IrF₄ (Fdd2); r²SCAN and HSE06; piezoelectric stress coefficient e_33 maximized over crystal orientation 0.34 C m⁻²; highest longitudinal piezoelectric charge constant d 10.4 pC/N; largest piezoelectric shear constant d 8.5 pC/N; absolute value of the hydrostatic piezoelectric modulus d_h 9.5 pC/N; highest longitudinal piezoelectric coefficient g 297 mV m/N; largest electromechanical coupling k_t² 9.4 %